DFT results

We ran r²SCAN on Mg₂Zr₃TaN₆ [C2/m] and found that its DOS(EF) (with SOC) is 0.28 per eV per atom and its spin-orbit-corrected cohesive energy E_coh is 6.30 eV atom⁻¹.
We ran r²SCAN on CaHf(AsO₄)₂ [I4̄m2] and found that its Eg (r2SCAN, no SOC) is 4.44 eV.
We ran r2SCAN+D3(BJ) on TiMo₃S₂Se₆ [P3m1] ((0001) plane strained biaxially by -3%) and found that its a-axis length is 3.206 Å, its cell parameter along the c axis is 25.84 Å, its density is 6.306 g cm⁻³, its mean distance to the closest neighbouring atom is 2.469 Å, its shortest bond length from Ti to its first coordination sphere is 2.493 Å and its distance from Ti to its farthest first-shell neighbor is 2.498 Å.
When Ca₃Pt₂Si₄ [C2/m] is calculated with r²SCAN, the density of states at the Fermi energy is 0.38 per eV per atom.